Simulation summary

When orthorhombic TmIn₂ (No. 65) is calculated with r2SCAN, the unit cell volume is 292.9 Å³ and the number of atoms in the cell is 12.

When tetragonal Ti₈NiZn₃ (No. 123) is calculated with PBEsol, the volume of the conventional unit cell (12 atoms) is 183.5 Å³.